crystal	space group	theory	result
Y2Co3Ga	R-3m	DFT-r2SCAN	magnetic moment per formula unit 3.88 μB
tetragonal MnRbTe$_{2}$	I$\bar{4}$m2, #119	SCAN+rVV10	total spin moment 4.0 μB/formula unit